Calculations on a (10-1) slab of As1 Au1 O4 in C2/c, #15 (O termination above O and AuAs) with r²SCAN yield a surface energy of 0.67 J/m².
Calculations on a (01-11) slab of C1 Nb2 in P-3m1, #164 (Nb termination above C) with r²SCAN yield a surface energy of 2.46 J/m².
Calculations on the (10-10) surface of UHg2 in P6/mmm (8.8 Å film) with r²SCAN yield a surface energy of 1.00 J/m².
With r²SCAN+rVV10, we obtain for a (001) slab of I4 Rb2 Zn1 in P2₁/m, #11 (Rb termination above I) a surface energy of 0.33 J/m².
Calculations on a (10-11) slab of Rh3 W1 in P6₃/mmc, #194 (WRh termination above 2 Rh) with r²SCAN yield a surface energy of 3.06 J/m².
With HSE, we obtain for a (110) slab of Ac1 O6 Os1 Rb2 in Fm-3m, #225 (6.1 Å thick film) (remark: doubtful: it includes the strain energy of another functional's geometry) a surface energy of 0.66 J/m².
With HSE, we obtain for a (010) slab of Ge2 La3 Pt4 in C2/m, #12 (8.6 Å thick film) (remark: doubtful: it includes the strain energy of another functional's geometry) a surface energy of 1.19 J/m².
With HISS, we obtain for a (101) slab of Au4 Ni1 Y5 in P4/mmm, #123 (3.4 Å thick film) (remark: doubtful: it includes the strain energy of another functional's geometry) a surface energy of 1.33 J/m².
Calculations on a (10-13) slab of Mg3 Mo4 N8 in P6₃/mmc, #194 with r²SCAN yield a surface energy of 2.20 J/m².
Calculations on the (110) surface of RhPdNiAl in F-43m (8.4 Å film) with HSE12s (remark: doubtful: it includes the strain energy of another functional's geometry) yield a surface energy of 0.60 J/m².
With optPBE-vdW, we obtain for a (100) slab of Cu1 La1 Ni1 Si2 in P4/nmm, #129 (6.1 Å thick film) (remark: doubtful: it includes the strain energy of another functional's geometry) a surface energy of 1.50 J/m².
With r²SCAN, we obtain for a (110) slab of defect chalcopyrite HgGa₂Te₄ (remark: may be polar) a surface energy of 0.37 J/m².
With PBEsol+D3(BJ)+SOC, we obtain for the (100) surface of Ti2Ga5 in P4/mbm (9.0 Å film) (remark: doubtful: it includes the strain energy of another functional's geometry) a surface energy of 2.27 J/m².
With r²SCAN, we obtain for a (11-22) slab of As1 Ge1 Mo2 in P-6m2, #187 a surface energy of 1.83 J/m².
Calculations on a (112) slab of Co4 Fe3 Ga1 Ni8 in I4/mmm, #139 with r²SCAN yield a surface energy of 2.50 J/m².
With r²SCAN+rVV10, we obtain for a (102) slab of In1 Li3 Sb2 in I-42d, #122 a surface energy of 0.58 J/m².